Calculated properties

Crystal; Symmetry; Theory; Result
Er1 H1 S1; P-6m2; DFT (r2SCAN); "volume of the conventional unit cell 43.83 Å³; number of atoms in the cell 3"
N4 Ti1 Zr3; Pmmm; DFT (r2SCAN); "unit cell volume 91.88 Å³; number of atoms in the cell 8"
cristobalite-type germanium(IV) oxide; P4₁2₁2; DFT (PBE); cell volume V (12 atoms) 188.6 Å³
C1 Co2 Sc1 Si1; Fmm2; hybrid DFT (HSE06); "unit cell volume 218.1 Å³; number of formula units Z 4"
Al1 F6 Na1 Sr1; Pna2₁; DFT (r2SCAN); "conventional cell volume 902.9 Å³; number of formula units Z 8"
zinc-blende GaAs; F-43m; GFN1-xTB (tight binding); "conventional cell volume 192.8 Å³; number of atoms in the cell 8"
Ti₂AlN MAX phase; -; DFT (PBEsol); "unit-cell volume 103.0 Å³; number of formula units Z 2"
Ca1 Fe1 Mg1 Na1 O12 Si4; C2; r2SCAN+U; "unit cell volume 434.8 Å³; number of formula units Z 2"
In1 La2 Zn1; Pmm2; DFT (r2SCAN); "volume of the unit cell 112.7 Å³; number of formula units Z 1; volume per atom 28.17 Å³"
As2 In7 P4 Sb1; Cm; DFT (PBEsol); volume of the conventional unit cell (Z = 2) 766.8 Å³
Ca2YRuO6; P21; DFT (r2SCAN); "unit cell volume (Z = 2) 252.6 Å³; volume per atom 12.63 Å³"
Cd2 O6 Pt1 Pu1; C2/m; r2SCAN+U; "unit cell volume 288.0 Å³; number of formula units Z 2"